Calculated properties

Task: estimate the r²SCAN result for Ti2Fe3Si in P63/mmc.
Answer: net spin moment 0.7 μ_B/atom

Q: What does r2SCAN with HSE06 band edges give for an arsenic antisite on the nitrogen site in Mg$_2$AsN$_3$ in #36 (site 8b at 0.15 0.19 0.41, in equilibrium with the phases into which the crystal would decompose) (remark: further charges may be stable)?
A: The defect formation enthalpy with the Fermi energy at midgap is 2.84 eV.

Task: estimate the r2SCAN+rVV10 result for Sb$_2$XeF$_{12}$ in #4.
Answer: electric field gradient V$_{zz}$ at Xe 263 ×10²¹ V/m², electric field gradient asymmetry η at the xenon nucleus 0.02, magnitude of C$_Q$(Xe) 725 MHz and highest nuclear quadrupole resonance frequency of xenon 362 MHz

Q: What does MACE-MPA-0 (machine-learned potential) give for CoAg in P-3m1?
A: The G$_H$ is 44.24 GPa, the Young's modulus (Voigt–Reuss–Hill average) is 118.5 GPa, the elastic tensor component C$_{11}$ is 196.2 GPa, the elastic tensor component C$_{12}$ is 108.6 GPa, the elastic tensor component C$_{13}$ is 69.56 GPa and the elastic tensor component C$_{33}$ is 218.4 GPa.

Q: What does r2SCAN+rVV10 give for Nb$_3$In$_2$S$_6$ in #155?
A: The unscreened Drude plasma energy is 2.13 eV, the minimum unscreened plasma energy over polarizations is 0.58 eV, the lowest-energy plasmon is 19.53 eV, the fraction of incident sunlight absorbed by an opaque specimen is 64 %, the luminous transmittance of a 10 nm thick film is 41 % and the energy width ΔE of the hyperbolic window is 0.22 eV.

Q: What does r2SCAN+U give for CoZnCaF$_6$ in #163?
A: The mean phonon frequency ⟨ω⟩ for Ca atoms is 226 cm⁻¹, the mean phonon frequency ⟨ω⟩ for Zn atoms is 191 cm⁻¹, the mean phonon frequency ⟨ω⟩ for Co atoms is 220 cm⁻¹ and the mean phonon frequency ⟨ω⟩ for F atoms is 278 cm⁻¹.

Q: What does r²SCAN give for ZnPd$_2$Ca$_8$ in #8?
A: The formation energy is -0.3 eV per atom.

Task: estimate the r2SCAN with HSE06's shift result for non-crystalline antimony-tellurium-sulfur (59 at.% Sb, 12 at.% Te and 29 at.% S) (remark: a learned potential made the glass).
Answer: refractive index at 1550 nm 4.678

Task: estimate the r2SCAN+rVV10 result for the (10-10) facet of Ag$_2$CaBaSb$_2$ in #164 (a half-occupied layer of BaCa termination above AgSb).
Answer: surface energy γ 1.0 J/m2

Q: What does Meep, on r2SCAN give for Mn$_3$W$_2$Si in #194?
A: The dense L/S contrast of the mask is 92.3 % and the two-pitch best-focus delta of the mask is 9.0 nm.

Q: What does r2SCAN with spin–orbit coupling give for mobile holes (h⁺) in hexagonal Sb$_2$Te in #164 (remark: The undoped crystal's own electrons and holes change the coefficient by 10 μV/K or more up to 10¹⁹ per cm³ at 300 K, up to 10²⁰ at 600 K and up to 10²⁰ at 900 K, and the second set's often at heavier doping and lower temperature too. Those values, of which some even have their sign reversed, hang on the gap, and on giving electrons and holes the same relaxation time. r2SCAN usually makes a gap too narrow)?
A: The thermoelectric power (TEP) at 300 K with doping of 1e+18 per cubic centimetre is 53 uV/K, the thermoelectric power (TEP) at 300 K with doping of 1e+19 per cubic centimetre is 118 uV/K, the thermoelectric power (TEP) at 300 K with doping of 1e+20 per cubic centimetre is 75 uV/K and the thermoelectric power (TEP) at 300 K with doping of 1e+21 per cubic centimetre is 17 uV/K.

Q: What does r²SCAN give for Sn$_2$AsP in #38?
A: The real permittivity ε′ at 633 nm is 13 and the absorptive part ε$_2$ of the complex permittivity for 633 nm light is 23.

Q: What does r2SCAN+U give for SrBi4Cu3O12 in Im-3?
A: The highest nuclear quadrupole resonance frequency of oxygen is 1.75 MHz.

Q: What does r²SCAN give for Fe$_6$MgGe$_6$ in #191?
A: The formation energy is -0.1 eV per atom.

Q: What does r²SCAN give for Nd2Ta2O7Cl2 in C2/m (at 300 K)?
A: The cubic-to-harmonic force ratio in percent at classical thermal displacements is 13, the percent of heat-carrying phonon scattering due to four-phonon processes is 5 and the coherence contribution to lattice thermal conductivity in percent is 5.

Q: What does r²SCAN give for Zn$_3$MgO$_4$ in #31?
A: The dE_g/dT due to thermal expansion at 300 K is -0.03 meV/K, the zero-point lattice expansion (ZPLE) contribution to the band gap ZPR is -18 meV and the thermal expansion contribution to the band gap renormalization at 300 K (including zero-point expansion) is -19 meV.

Q: What does r²SCAN give for Al$_4$GaInPd$_4$ in #12 (-1% uniaxial strain along [001]) (remark: without LO-TO splitting)?
A: The maximum zone-center phonon frequency (no LO-TO splitting) is 335 cm⁻¹.

Q: What does DD-RSH-CAM give for a gallium interstitial in GaInO$_3$ in #148 (remark: further charges may be stable)?
A: The trap level E$_t$ − E$_v$ (+3/+2) is 4.34 eV, the trap depth E$_c$ − E$_t$ (+3/+2) is 0.15 eV, the trap level E$_t$ − E$_v$ (+2/+1) is 4.42 eV, the trap depth E$_c$ − E$_t$ (+2/+1) is 0.07 eV, the trap level E$_t$ − E$_v$ (+1/0) is 4.47 eV and the trap depth E$_c$ − E$_t$ (+1/0) is 0.02 eV.

Q: What does r²SCAN give for SnPd$_2$Tb$_2$ in #127?
A: The Tb-5d N(E$_F$) per eV per Tb atom is 0.68, the Pd-4d N(E$_F$) per eV per Pd atom is 0.13, the Sn-5s N(E$_F$) per eV per Sn atom is 0.034 and the Sn-5p N(E$_F$) per eV per Sn atom is 0.40.

Q: What does r²SCAN give for Sc$_7$Nd$_6$CaTe$_{14}$ in #148 (remark: 4f moments left out)?
A: The net spin moment is 0.0 μ_B/atom.

Task: estimate the PBE0 result for Be on Al's site next to a vacancy of Al in wurtzite AlN in P63mc (remark: Be_Al–v_Al(+1) can rearrange into a lower defect; the host may rearrange around Be_Al–v_Al(+1); Be_Al–v_Al can rearrange into a lower defect).
Answer: trap level E$_t$ − E$_v$ (+1/0) 1.85 eV

Task: estimate the r2SCAN+rVV10 result for C$_{13}$H$_{11}$ClF$_3$NO$_2$ in #2.
Answer: electric field gradient V$_{zz}$ at N -7.76 ×10²¹ V/m², electric field gradient asymmetry η at the nitrogen nucleus 0.08, magnitude of C$_Q$(N) 3.84 MHz, highest nuclear quadrupole resonance frequency of nitrogen 2.96 MHz, electric field gradient V$_{zz}$ at Cl 36.6 ×10²¹ V/m² and electric field gradient asymmetry η at the chlorine nucleus 0.14

Q: What does r²SCAN give for Zn$_8$PdCo$_2$ in #71?
A: The electric field gradient V$_{zz}$ at Co is 6.82 ×10²¹ V/m², the electric field gradient asymmetry η at the cobalt nucleus is 0.70, the magnitude of C$_Q$(Co) is 69.2 MHz, the highest nuclear quadrupole resonance frequency of cobalt is 14.1 MHz, the electric field gradient V$_{zz}$ at Pd is -3.13 ×10²¹ V/m² and the electric field gradient asymmetry η at the palladium nucleus is 0.09.

Task: estimate the r²SCAN result for the (110) facet of Al$_4$GaCo$_5$ in #123 (4.0 Å film).
Answer: surface energy γ 2.1 J/m2